DFT results

[r2SCAN] Fe2HfN3 (R3m): cell volume V (hexagonal axes, 18 atoms) = 209.0 Å³
[r2SCAN] FeCo2Ni (Pm-3m): cell volume V = 177.9 Å³, number of formula units Z = 4, volume per atom = 11.12 Å³
[PBE] ditantalum silicide (P4/nmm): cell volume V (6 atoms) = 100.2 Å³, volume per atom = 16.70 Å³
[MACE-MPA-0 (machine-learned potential)] NbRuFeIn (F-43m): cell volume V (Z = 4) = 250.4 Å³, volume per atom = 15.65 Å³
[PBE] Ca4PBiO (I4mm): cell volume V = 346.8 Å³, number of atoms in the cell = 14, volume per atom = 24.77 Å³
[HSE06] TaZnCd2In3 (C2/m): cell volume V = 307.3 Å³, number of atoms in the cell = 14
[r2SCAN+rVV10] Mg2HgO3 (C2/m): cell volume V = 279.1 Å³, number of atoms in the cell = 24
[r2SCAN] NaBaAlWO6 (P1): cell volume V = 271.8 Å³, number of atoms in the cell = 20
[r2SCAN+rVV10] NaAlS2 (R-3m): cell volume V (hexagonal axes) = 212.3 Å³, number of atoms in the cell = 12
[r2SCAN] PdB (Cmcm): cell volume V = 83.43 Å³, number of atoms in the cell = 8
[PBEsol] Mg2NiS2O2 (Cmmm): cell volume V (14 atoms) = 179.7 Å³
[PET-MAD-S 1.6 (machine-learned potential)] In4Sn2TeS (I-4): cell volume V = 536.4 Å³, number of formula units Z = 2
[MACE-MPA-0 (machine-learned potential)] hafnium germanate (I41/amd): cell volume V = 284.6 Å³, number of atoms in the cell = 24, volume per atom = 11.86 Å³
[AM05] BaCaBeSb2 (Cmc21): cell volume V = 583.8 Å³, number of formula units Z = 4
[r2SCAN+U] iron(II,III) oxide (Imma): cell volume V = 300.7 Å³, number of formula units Z = 4
[r2SCAN] Li2BrCl3 (R-3m): cell volume V (hexagonal axes) = 384.5 Å³, number of formula units Z = 3
[r2SCAN] niobium(III) oxide (R-3): cell volume V (hexagonal axes, Z = 12) = 819.0 Å³
[r2SCAN] CsZr21Bi14N14 (R-3): cell volume V (hexagonal axes) = 3436 Å³, number of formula units Z = 3
[r2SCAN+D4] aragonite calcium carbonate: cell volume V = 221.8 Å³, number of atoms in the cell = 20
[SevenNet-0 (machine-learned potential)] Fe5GaSn2 (P4/mmm): cell volume V (Z = 2) = 223.8 Å³, volume per atom = 13.99 Å³
[LDA] Ga2NP (P-6m2): cell volume V = 75.50 Å³, number of atoms in the cell = 4
[SevenNet-l3i5 (machine-learned potential)] Cu2ScGaO4 (P-3m1): cell volume V = 97.46 Å³, number of atoms in the cell = 8, volume per atom = 12.18 Å³
[r2SCAN] Cd3Pt2Au (P4/mmm): cell volume V = 105.6 Å³, number of formula units Z = 1
[HSE06] W4AuGeC2 (P-6m2): cell volume V (8 atoms) = 108.0 Å³
[r2SCAN] SiGe13 (I-4m2): cell volume V (Z = 2) = 633.1 Å³
[rev-vdW-DF2] WMo2Se4Te2 (P-6m2): cell volume V (Z = 1) = 204.5 Å³
[r2SCAN] Fe4CoSiB2 (I4/mcm): cell volume V (32 atoms) = 310.4 Å³, volume per atom = 9.700 Å³
[r2SCAN] TaW (P4/nmm): cell volume V = 67.60 Å³, number of formula units Z = 2
[PBE] Nb3Zr2N5 (C2/m): cell volume V (20 atoms) = 226.3 Å³, volume per atom = 11.32 Å³
[vdW-DF3-opt2] layered LiVO2: cell volume V (hexagonal axes, 12 atoms) = 102.4 Å³
[rVV10] RhClIBr (C2): cell volume V (16 atoms) = 446.8 Å³
[r2SCAN+rVV10] Hg5O3BrF (P-1): cell volume V = 383.4 Å³, number of formula units Z = 2